Computed values

Compound  Symmetry  Case  Theory  Remark  Result
Ru2Ir2Co  R3m  -  PBEsol+DMFT  doubtful: differences from other cells or methods may come from unequal k-meshes, smearings or other settings  γ 23.770 mJ/(mol K²)
Pb2SnNbO6  R3m, rhombohedral  -  PBEsol+DMFT  -  γ 12.82 mJ/(mol K²)
IrPtZn6  Pmm2, orthorhombic  -  DFT-r2SCAN  -  ΔE_hull 14 meV per atom; cohesion energy 3.05 eV per atom; Fermi-level density of states 0.29 per eV per atom; bare Sommerfeld coefficient 5.44 mJ/(mol K²); mass density 11.67 g/cm3; SOC-corrected formation energy -0.330 eV per atom
MgPd2Ga2  P4/mbm, tetragonal  -  DFT-r2SCAN  -  ΔE_hull 55 meV per atom; cohesion energy 3.68 eV per atom; Fermi-level density of states 0.20 per eV per atom; bare Sommerfeld coefficient 2.35 mJ/(mol K²); mass density 7.90 g/cm3
Ni3Pt5  Cmmm, orthorhombic  -  DFT-r2SCAN  -  ΔE_hull 29 meV per atom; cohesion energy 5.39 eV per atom; Fermi-level density of states 1.18 per eV per atom; bare Sommerfeld coefficient 22.32 mJ/(mol K²); mass density 17.38 g/cm3; SOC-corrected formation energy -0.088 eV per atom
Mn2FeGa3  Cmce  -  DFT-r2SCAN  -  ΔE_hull 6 meV per atom; cohesion energy 3.47 eV per atom; Fermi-level density of states 0.28 per eV per atom; bare Sommerfeld coefficient 3.90 mJ/(mol K²); mass density 7.58 g/cm3
AuZn3 co-doped with Pd (3 of 8 Au sites) and Bi (12 of 24 Zn sites)  -  -  DFT-r2SCAN  it fails the test of stability  volume change relative to the constituent elements -2.06 %; enthalpy of formation from the elements -0.0562 eV/atom; decomposition energy (compound minus competing phases) 0.1430 eV/atom
Sr2Sc7Hf2In3C3O2  P4mm  -  r²SCAN, harmonic, at constant volume  -  harmonic heat capacity CV at 298 K (r2SCAN) 414 J/(mol K)
Ni2Pt  Fmm2, orthorhombic  -  DFT-r2SCAN  -  ΔE_hull 33 meV per atom; cohesion energy 5.07 eV per atom; Fermi-level density of states 1.08 per eV per atom; bare Sommerfeld coefficient 7.65 mJ/(mol K²); mass density 13.99 g/cm3; SOC-corrected formation energy -0.068 eV per atom
Ni10SnSi  C2/m, monoclinic  -  PBEsol+DMFT  -  γ 61.24 mJ/(mol K²)
Cr5Ir(110)  P4/mmm, tetragonal  film thickness 8.0 Å  PBEsol+DMFT  -  γ 32.700 mJ/(mol K²)
Sc8Te  P-62m, hexagonal  -  DFT-r2SCAN  -  vibrational entropy at 50 K 24.3 J/(mol K); vibrational entropy at 100 K 93.6 J/(mol K); vibrational entropy at 200 K 214.2 J/(mol K); vibrational entropy at 298 K 296.1 J/(mol K); vibrational entropy at 600 K 449.1 J/(mol K); vibrational entropy at 1000 K 562.5 J/(mol K)
Ru2CoNi2Al3  R3m, rhombohedral  -  PBEsol+DMFT  -  γ 91.60 mJ/(mol K²)
LiCr2TiSe6  P-3m1, trigonal  -  r²SCAN+rVV10  -  ΔE_hull 22 meV per atom; cohesion energy 4.05 eV per atom; Fermi-level density of states 0.30 per eV per atom; bare Sommerfeld coefficient 7.0 mJ/(mol K²); mass density 5.26 g/cm3
Ba5Bi2P  C2/c  -  r²SCAN+rVV10  -  ΔE_hull 58 meV per atom; cohesion energy 3.60 eV per atom; Fermi-level density of states 0.08 per eV per atom; bare Sommerfeld coefficient 1.52 mJ/(mol K²); mass density 5.40 g/cm3; SOC-corrected formation energy -1.118 eV per atom
RbNiUSe3  Cmcm, orthorhombic  -  r²SCAN+rVV10  -  ΔE_hull 0.0 meV per atom; cohesion energy 4.58 eV per atom; Fermi-level density of states 0.33 per eV per atom; bare Sommerfeld coefficient 4.68 mJ/(mol K²); mass density 6.44 g/cm3; SOC-corrected formation energy -1.277 eV per atom
AlCmO3  R-3c  -  DFT-r2SCAN  -  CV at 50 K 0.42 k_B per atom; CV at 100 K 0.88 k_B per atom; CV at 200 K 1.72 k_B per atom; CV at 298 K 2.24 k_B per atom; CV at 600 K 2.77 k_B per atom; CV at 1000 K 2.91 k_B per atom
zeta-Cu10Sb3  -  -  DFT-r2SCAN  -  ΔE_hull 86 meV per atom; cohesion energy 3.50 eV per atom; Fermi-level density of states 0.21 per eV per atom; bare Sommerfeld coefficient 6.4 mJ/(mol K²); mass density 9.00 g/cm3; SOC-corrected formation energy 0.089 eV per atom
L12 ScPt3  Pm-3m, cubic  -  DFT-r2SCAN  -  CV at 50 K 34.4 J/(mol K); CV at 100 K 69.2 J/(mol K); CV at 200 K 90.0 J/(mol K); CV at 298 K 95.2 J/(mol K); CV at 600 K 98.4 J/(mol K); CV at 1000 K 99.2 J/(mol K)
TiNiAs2  Pnma, orthorhombic  -  DFT-r2SCAN  -  ΔE_hull 41 meV per atom; cohesion energy 4.42 eV per atom; Fermi-level density of states 0.49 per eV per atom; bare Sommerfeld coefficient 4.68 mJ/(mol K²); mass density 7.07 g/cm3
IrCu2Ni  I4/mmm, tetragonal  (100)-plane biaxial strain: -0.8%  PBEsol+DMFT  -  γ 23.072 mJ/(mol K²)
Hf5Co2Bi2  Cmce, orthorhombic  -  DFT-r2SCAN  -  ΔE_hull 50 meV per atom; cohesion energy 5.39 eV per atom; Fermi-level density of states 0.65 per eV per atom; bare Sommerfeld coefficient 13.86 mJ/(mol K²); mass density 12.44 g/cm3; SOC-corrected formation energy -0.287 eV per atom
B2 ScIr  -  -  DFT-PBEsol  -  coefficient of linear expansion at 300 K averaged over the three principal axes 7.377 ppm/°C; macroscopic Grüneisen parameter at 300 K 1.720; isobaric heat capacity Cp at T = 300 K 46.92 J/(mol K); S at 298.15 K 63.98 J/(mol K)
Ti4SiC2Sb  P-6m2, hexagonal  -  PBEsol+DMFT  -  γ 10.320 mJ/(mol K²)